Sc2MgSi2 (P4/mbm) by GGA-PBEsol -> intrinsic resistivity at 300 K 37.3 μΩ-cm
YScB4 (P6/mmm) by r²SCAN -> intrinsic resistivity at 300 K 11.9 μΩ-cm
La2RhSi3 (P6/mmm) by r²SCAN -> intrinsic resistivity at 300 K 43.0 μΩ-cm
VW (Cmmm) by GGA-PBEsol -> intrinsic resistivity at 300 K 7.3 μΩ-cm
HfGa2 (I41/amd) by r²SCAN -> intrinsic resistivity at 300 K 23.0 μΩ-cm
BaAuSi (P6_3/mmc) by GGA-PBEsol -> intrinsic resistivity at 300 K 35.6 μΩ-cm
LaAgIn5 (P4/mmm) by r²SCAN -> intrinsic resistivity at 300 K 22.5 μΩ-cm
Ta3Ni (Pm-3n) by r²SCAN -> intrinsic resistivity at 300 K 63.0 μΩ-cm
GaBNSb (P3m1), +2.4% isotropic strain within the (0001) plane by GGA-PBEsol -> intrinsic resistivity at 300 K 52.0 μΩ-cm
NdNiSn (Pnma) by r²SCAN -> intrinsic resistivity at 300 K 78.0 μΩ-cm
IrO2 (P42/mnm), +1% uniaxial strain along [100] by r²SCAN -> intrinsic resistivity at 300 K 8.6 μΩ-cm [measured: unstrained IrO2 (rutile, P42/mnm): resistivity = 49 μΩ cm (300 K)]
Zr2MoRh (Fm-3m) by r²SCAN -> intrinsic resistivity at 300 K 14.2 μΩ-cm
LaZr2Ir2 (I4/mmm) by GGA-PBEsol -> intrinsic resistivity at 300 K 33.4 μΩ-cm
ErNi2P2 (I4/mmm) by r²SCAN -> intrinsic resistivity at 300 K 17.0 μΩ-cm
LaMgPd2P2 (P-3m1) by r²SCAN -> intrinsic resistivity at 300 K 49.0 μΩ-cm
Mo2GaC (R3m) by r²SCAN -> intrinsic resistivity at 300 K 18.3 μΩ-cm
Ta3MoAl2C2 (P3m1) by r²SCAN -> intrinsic resistivity at 300 K 20.1 μΩ-cm
Mg2Y (I4/mmm) by GGA-PBEsol -> intrinsic resistivity at 300 K 22.6 μΩ-cm
WTaGeSi3 (Cm) by r²SCAN -> intrinsic resistivity at 300 K 14.3 μΩ-cm
GaAl2N2P (P3m1), uniaxial [11-20] strain of -0.75% by GGA-PBEsol -> intrinsic resistivity at 300 K 43.5 μΩ-cm
MgZr3N4 (P6_3/mmc) by r²SCAN -> intrinsic resistivity at 300 K 71.5 μΩ-cm
CaNi2Si2 (I4/mmm) by r²SCAN -> intrinsic resistivity at 300 K 13.2 μΩ-cm
AuSb (Fm-3m) by GGA-PBEsol (remark: doubtful: two programs disagree under PBEsol) -> intrinsic resistivity at 300 K 10.0 μΩ-cm
Sr2Pd3CuGe4 (P-4m2) by r²SCAN -> intrinsic resistivity at 300 K 34.0 μΩ-cm
Ti2AlC (R3m) by r²SCAN -> intrinsic resistivity at 300 K 14.1 μΩ-cm [measured: Ti2AlC (P63/mmc): resistivity = 22.7 μΩ cm (ceramic)]
CaLu2AlO (P4/mmm), on the lattice of CaY2AlO by GGA-PBEsol -> intrinsic resistivity at 300 K 36.1 μΩ-cm
Ta2CO (P-3m1) by r²SCAN -> intrinsic resistivity at 300 K 68.0 μΩ-cm
Cu4Si (I4/m) by r²SCAN -> intrinsic resistivity at 300 K 5.7 μΩ-cm
Ta4CuGe (I422) by r²SCAN -> intrinsic resistivity at 300 K 42.0 μΩ-cm
Mo2AlC (R3m) by r²SCAN -> intrinsic resistivity at 300 K 16.0 μΩ-cm
ScTe (P-6m2) by GGA-PBEsol -> intrinsic resistivity at 300 K 39.8 μΩ-cm
CaBe2Ge2 (P4/nmm) by r²SCAN -> intrinsic resistivity at 300 K 12.0 μΩ-cm